DFT results

MoCrNi6 [Fmmm] was studied in r2SCAN meta-GGA, where its net moment equals 0.00 μB/atom.

Within HSE06 hybrid DFT, CdSO3 [P21/c] is found to have a theoretical band gap of 4.93 eV.

Co4Ni4Ir [I4/mmm] was studied in r2SCAN meta-GGA, where its site moments (Co) equals 2.02 μB, its site moments (Ni) equals 0.77 μB and its site moments (Ir) equals 0.77 μB.

Within r2SCAN+U, rhombohedral K2Mn3(HPO3)4 [R-3m, No. 166] is found to have a rms displacement at 298 K (K, c) of 0.138 Å, a rms displacement at 298 K (K, perpendicular to c) of 0.115 Å, a rms displacement at 298 K (Mn, c) of 0.100 Å, a rms displacement at 298 K (Mn, perpendicular to c) of 0.095 Å, a rms displacement at 298 K (H, c) of 0.126 Å and a rms displacement at 298 K (H, perpendicular to c) of 0.179 Å.

P6422 TaSi2(10-10) on Im-3 IrP3(110) was studied in r2SCAN+rVV10, where its shortest distance across equals 2.28 Å and its interface dipole equals -1.13 eV.

monoclinic BaMoO3(SeO3) [P21/c, No. 14] was studied in r2SCAN meta-GGA, where its electron Frohlich coupling equals 6.56, its hole Frohlich coupling equals 8.87 and its mean longitudinal polar phonon equals 42 meV.

Within r2SCAN+U+rVV10, LiTl2MoCl6 [R-3m] is found to have a volume of 24.5 Å³/atom.

TiV2Ir5 [Pbam] was studied in r2SCAN meta-GGA, where its states at the Fermi level per eV per atom of its element (Ti 3d) equals 0.86, its states at the Fermi level per eV per atom of its element (V 3d) equals 1.10 and its states at the Fermi level per eV per atom of its element (Ir 5d) equals 0.39.